DFT results

Y2IrSn4 (Amm2) | r²SCAN | cell volume (Z = 2) 348.3 Å³
Mo1 S1 Te1 (P63mc) | r²SCAN+rVV10 | volume of the conventional unit cell (Z = 2) 128.3 Å³ | volume per atom 21.39 Å³